Calculated properties

formula  symmetry  functional  remark  magnetic moment [μB/formula unit]
AlTi<sub>3</sub>N<sub>4</sub>  Pm-3m  DFT (r2SCAN)  -  0.00
TlGaAs<sub>2</sub>  I-42d  r²SCAN+rVV10  -  0.00
AlTaO4  C2/m  DFT (r2SCAN)  -  0.00
K2NiF4-type Sr<sub>2</sub>ZrO<sub>4</sub>  -  DFT-PBE  -  0.00
SeO<sub>2</sub> (selenious anhydride)  P4<sub>2</sub>/mbc  DFT (r2SCAN)  -  0.00
Ba<sub>3</sub>ZnNb<sub>2</sub>O<sub>9</sub> (barium zinc niobium oxide)  P-3m1  PBE0  -  0.00
TlCu(CO<sub>3</sub>)(OH)  P6<sub>3</sub>/m  r²SCAN+rVV10  the magnetic order is undecided  1.00
PbSe (lead monoselenide)  R-3c  r²SCAN+rVV10  -  0.00
In5Bi  R32  DFT-PBEsol  -  0.00
Sc<sub>2</sub>Hf<sub>3</sub>N<sub>4</sub>  P-3m1  DFT (r2SCAN)  -  0.00
B2 VFe  -  MS-B86bl  doubtful  0.77
Co<sub>2</sub>Si (dicobalt silicide)  Fm-3m  r²SCAN-L  doubtful  0.31